DFT results

crystal  symmetry  case  method  result
Zr6WRh5  Immm, No. 71  -  r2SCAN  convex hull distance ΔE_hull 69 meV per atom; cohesive energy (E_coh) 6.45 eV per atom; electronic DOS g(EF) 0.72 per eV per atom; unrenormalized Sommerfeld coefficient γ0 20.4 mJ/(mol K²); theoretical density 9.69 g/cm3; energy of formation including the spin-orbit interaction -0.669 eV per atom
Na2ZnSi2O6  Fdd2  -  r2SCAN  vib. entropy (50 K) 13 J/(mol K); vib. entropy (100 K) 52 J/(mol K); vib. entropy (200 K) 134 J/(mol K); vib. entropy (298 K) 202 J/(mol K); vib. entropy (600 K) 358 J/(mol K); vib. entropy (1000 K) 487 J/(mol K)
Rb3AgF8  P63mc  -  r2SCAN  convex hull distance ΔE_hull 68 meV per atom; cohesive energy (E_coh) 2.97 eV per atom; electronic DOS g(EF) 0.85 per eV per atom; unrenormalized Sommerfeld coefficient γ0 24.0 mJ/(mol K²); theoretical density 3.99 g/cm3
TiAg2In  P2/m, No. 10  constrained to the ZrAg2In lattice  PBEsol+DMFT  electronic specific heat coefficient 10.004 mJ/(mol K²)
Hf2NbSe3Te3  P3m1, No. 156  -  PBEsol+DMFT  electronic specific heat coefficient 12.105 mJ/(mol K²)
VCrPt2  Cmmm, No. 65  -  r2SCAN  convex hull distance ΔE_hull 52 meV per atom; cohesive energy (E_coh) 5.41 eV per atom; electronic DOS g(EF) 0.89 per eV per atom; unrenormalized Sommerfeld coefficient γ0 8.36 mJ/(mol K²); theoretical density 14.29 g/cm3; energy of formation including the spin-orbit interaction -0.518 eV per atom
Nb4Mo5  P-3m1, No. 164  -  r2SCAN  convex hull distance ΔE_hull 0.0 meV per atom; cohesive energy (E_coh) 6.12 eV per atom; electronic DOS g(EF) 0.51 per eV per atom; unrenormalized Sommerfeld coefficient γ0 10.71 mJ/(mol K²); theoretical density 9.48 g/cm3
FeNiAl2  P4/mmm, No. 123  -  r2SCAN  convex hull distance ΔE_hull 51 meV per atom; cohesive energy (E_coh) 4.56 eV per atom; electronic DOS g(EF) 0.51 per eV per atom; unrenormalized Sommerfeld coefficient γ0 4.84 mJ/(mol K²); theoretical density 5.95 g/cm3
CaAu8In3  R3m  -  r2SCAN  convex hull distance ΔE_hull 115 meV per atom; cohesive energy (E_coh) 3.31 eV per atom; electronic DOS g(EF) 0.50 per eV per atom; unrenormalized Sommerfeld coefficient γ0 14.0 mJ/(mol K²); theoretical density 13.24 g/cm3; energy of formation including the spin-orbit interaction -0.257 eV per atom
TeSe  C2, No. 5  -  PET-OMAD-S (machine-learned potential)  αV/3 (300 K) 13.84 ppm/°C; average Grüneisen parameter at 300 K 0.856; Cp at 300 K 49.08 J/(mol K); S_298.15 87.24 J/(mol K)
CuFeIrS4  Imma, No. 74  -  r2SCAN  convex hull distance ΔE_hull 57 meV per atom; cohesive energy (E_coh) 4.40 eV per atom; electronic DOS g(EF) 0.19 per eV per atom; unrenormalized Sommerfeld coefficient γ0 3.15 mJ/(mol K²); theoretical density 6.33 g/cm3; energy of formation including the spin-orbit interaction -0.475 eV per atom
Y3(BO3)S3  P-1  -  r2SCAN  CV at 50 K 35 J/(mol K); CV at 100 K 100 J/(mol K); CV at 200 K 167 J/(mol K); CV at 298 K 195 J/(mol K); CV at 600 K 229 J/(mol K); CV at 1000 K 241 J/(mol K)
Y4GaC2S  P-6m2  -  r2SCAN  convex hull distance ΔE_hull 112 meV per atom; cohesive energy (E_coh) 5.66 eV per atom; electronic DOS g(EF) 0.54 per eV per atom; unrenormalized Sommerfeld coefficient γ0 10.24 mJ/(mol K²); theoretical density 4.88 g/cm3
ordered BaAu2Ga1.5Al0.5  P-4m2, No. 115  -  r2SCAN  convex hull distance ΔE_hull 31 meV per atom; cohesive energy (E_coh) 3.61 eV per atom; electronic DOS g(EF) 0.52 per eV per atom; unrenormalized Sommerfeld coefficient γ0 6.10 mJ/(mol K²); theoretical density 9.46 g/cm3; energy of formation including the spin-orbit interaction -0.645 eV per atom
Ca2YAgSe4  P2/m, No. 10  -  r²SCAN+rVV10  CV at 50 K 80.0 J/(mol K); CV at 100 K 146.4 J/(mol K); CV at 200 K 183.2 J/(mol K); CV at 298 K 192.0 J/(mol K); CV at 600 K 197.6 J/(mol K); CV at 1000 K 199.2 J/(mol K)
WSi  P4/nmm, No. 129  -  PBEsol  frequency of the lowest Γ-point optical mode (negative values denote imaginary frequencies) 171.2 1/cm; αV/3 (300 K) 5.706 ppm/°C; linear thermal expansion coefficient perpendicular to the c axis at 300 K 5.500 ppm/°C; CTE ∥ c at 300 K 6.117 ppm/°C; average Grüneisen parameter at 300 K 1.661; Cp at 300 K 44.58 J/(mol K)